Calculated properties

monoclinic Cu₂Li₂TeO₆ (C2/m, no. 12) by r2SCAN → isochoric specific heat at 298 K 0.574 J/(g K)
tetragonal VNaRb₂OF₅ (I4mm, no. 107) by r²SCAN+U → isochoric specific heat at 298 K 0.606 J/(g K)
AuScS2 (R-3m) by r2SCAN → isochoric specific heat at 298 K 0.295 J/(g K)
monoclinic ScYGe₂O₇ (C2, no. 5) by r2SCAN → isochoric specific heat at 298 K 0.515 J/(g K)
hexagonal BaO (P6₃/mmc, no. 194) by r²SCAN+rVV10 → isochoric specific heat at 298 K 0.301 J/(g K)
monoclinic ZnLiKO₂ (C2/m, no. 12) by r2SCAN → isochoric specific heat at 298 K 0.706 J/(g K)
orthorhombic MgRb₂H₄ (Pnma, no. 62) by r2SCAN → isochoric specific heat at 298 K 0.591 J/(g K)
marcasite-type RuAs2 (Pnnm) by r2SCAN → isochoric specific heat at 298 K 0.273 J/(g K)
monoclinic CrNa₂Cl₄ (P2₁/c, no. 14) by r²SCAN+U → isochoric specific heat at 298 K 0.690 J/(g K)
monoclinic Sn₂Se₃ (Cc, no. 9) by r²SCAN+rVV10 → isochoric specific heat at 298 K 0.253 J/(g K)
monoclinic ScBiO₄ (P2/c, no. 13) by r2SCAN → isochoric specific heat at 298 K 0.365 J/(g K)
monoclinic ErNaO₂ (C2/c, no. 15) by r2SCAN → isochoric specific heat at 298 K 0.377 J/(g K)
PtF4 (Fdd2) by r2SCAN → isochoric specific heat at 298 K 0.366 J/(g K)
monoclinic ReBa₂LiN₄ (P2₁/m, no. 11) by r2SCAN → isochoric specific heat at 298 K 0.295 J/(g K)
monoclinic KZn₄B₃O₉ (P2/c, no. 13) by r2SCAN → isochoric specific heat at 298 K 0.598 J/(g K)
monoclinic BeZnTe₂ (Cm, no. 8) by r²SCAN+rVV10 → isochoric specific heat at 298 K 0.272 J/(g K)